Computed values

When La4Zn2O (space group I4/mmm, No. 139) is calculated with r²SCAN, the K_0 is 58 GPa.